Simulation summary

At the HSE06 level, B2 lead(II) sulfide shows a volume of the conventional unit cell (2 atoms) of 47.63 Å³. At the PET-OMat-S (machine-learned potential) level, K2PbMnV2O8 (P-3m1) shows a volume of the conventional unit cell of 211.9 Å³ and a number of formula units Z of 1. According to r²SCAN, Ti3Ga (I4/mmm) has a volume of the conventional unit cell (Z = 2) of 131.0 Å³. At the r2SCAN+D3(BJ) level, SrSnP2O8 (C2/m) shows a volume of the conventional unit cell of 314.6 Å³ and a number of atoms in the cell of 24. According to HSE06, AgCd5 (I4/mcm) has a volume of the conventional unit cell of 540.6 Å³ and a number of atoms in the cell of 24. According to PET-MAD-S 1.6 (machine-learned potential), HfAgZn6 (P4/mmm) has a volume of the conventional unit cell of 123.3 Å³ and a number of atoms in the cell of 8. At the PBEsol level, Pd3PtSi4 (Pm) shows a volume of the conventional unit cell of 117.0 Å³ and a number of atoms in the cell of 8. According to PBE, KYS2 (R-3m) has a volume of the conventional unit cell (hexagonal axes) of 312.5 Å³, a number of formula units Z of 3 and a volume per atom of 26.04 Å³. According to r2SCAN+rVV10, CsCrTe (P4/nmm) has a volume of the conventional unit cell of 199.7 Å³, a number of atoms in the cell of 6 and a volume per atom of 33.29 Å³. At the r²SCAN level, FeGeS (P2_1/c) shows a volume of the conventional unit cell (Z = 4) of 167.9 Å³. At the rSCAN level, Ni2PdSn (Fm-3m) shows a volume of the conventional unit cell of 219.5 Å³ and a number of formula units Z of 4. At the r²SCAN level, AgBi (Cmcm) shows a volume of the conventional unit cell (Z = 4) of 196.2 Å³.